We ran MACE-MPA-0 (machine-learned potential) on NiCu2 (space group I4/mmm) and found that its unit cell volume (6 atoms) is 69.64 Å³.
We ran r2SCAN on MoSCl (space group F-43m) and found that its conventional cell volume (Z = 16) is 929.8 Å³.
We ran r2SCAN on HfZrNi (space group Cm) and found that its cell volume (Z = 4) is 221.6 Å³ and its volume per atom is 18.47 Å³.
When Sm2AuAgSb4 (space group P-4m2) is calculated with PET-OMat-S (machine-learned potential) (remark: not the ground state), the cell volume (8 atoms) is 201.3 Å³.
When Sc6MnNi (space group Pmc2_1) is calculated with r2SCAN, the unit cell volume (32 atoms) is 681.3 Å³.
We ran PET-OMat-S (machine-learned potential) on TiNbMoSi5 (space group P4/mmm) (remark: doubtful: it relaxed to a cell whose proportions differ from the given one's by over 8%) and found that its volume of the unit cell (8 atoms) is 117.6 Å³.
When C10Br8N2 (space group P2_1/c) is calculated with optPBE-vdW, the cell volume V is 861.1 Å³, the number of formula units Z is 2 and the volume per atom is 21.53 Å³.
We ran r2SCAN on SiGe3 (space group P-4m2) and found that its unit cell volume is 88.65 Å³ and its number of formula units Z is 1.
When YCo2Zn (space group R3m) is calculated with r2SCAN (remark: doubtful), the volume of the unit cell (hexagonal axes) is 205.9 Å³, the number of formula units Z is 3 and the volume per atom is 17.16 Å³.
When NiRh3Al8 (space group Pm-3m) is calculated with PBEsol, the unit cell volume (12 atoms) is 192.6 Å³ and the volume per atom is 16.05 Å³.
When V7Ru (space group Im-3m) is calculated with rMS-RPBEl, the cell volume is 212.1 Å³ and the number of formula units Z is 2.
When Pb5SSe2Te2 (space group I4mm) is calculated with r2SCAN, the unit-cell volume is 631.7 Å³ and the number of atoms in the cell is 20.
We ran r2SCAN on CdGa2S3Se (space group P1) and found that its conventional cell volume (7 atoms) is 165.6 Å³ and its volume per atom is 23.66 Å³.
When FrAuS (space group Cmcm) is calculated with r2SCAN+rVV10, the unit-cell volume is 407.8 Å³ and the number of formula units Z is 4.
When In4GaAl2P7 (space group R3m) is calculated with GFN1-xTB (tight binding), the volume of the unit cell (hexagonal axes) is 1020 Å³, the number of atoms in the cell is 42 and the volume per atom is 24.29 Å³.
When Al6Ga2PAs7 (space group Cm) is calculated with GFN1-xTB (tight binding), the cell volume is 707.4 Å³ and the number of formula units Z is 2.
We ran LDA on delta-Pd2Al3 (space group P-3m1) and found that its volume of the unit cell (Z = 1) is 77.34 Å³ and its volume per atom is 15.47 Å³.
When NiIrGe2 (space group P2_1/m) is calculated with PET-OMat-S (machine-learned potential), the unit cell volume is 116.4 Å³ and the number of formula units Z is 2.
We ran r2SCAN on NbBe4C3 (space group R-3m) and found that its unit cell volume (hexagonal axes) is 190.1 Å³ and its number of formula units Z is 3.
We ran MACE-MPA-0 (machine-learned potential) on BaCa2As2 (space group Cmc2_1) and found that its volume of the unit cell (20 atoms) is 627.8 Å³.
When Al4CN2O (space group I-42m) is calculated with SOGGA, the unit cell volume (Z = 2) is 172.9 Å³.
We ran vdW-DF-C09 on PdNiCo2Sn4 (space group P-3m1) and found that its volume of the conventional unit cell (8 atoms) is 141.5 Å³.
When cubic GaAs is calculated with r2SCAN, the unit cell volume is 182.2 Å³ and the number of atoms in the cell is 8.
We ran PET-OMat-S (machine-learned potential) on Co2Pd (space group I4/mcm) and found that its unit cell volume is 164.8 Å³ and its number of formula units Z is 4.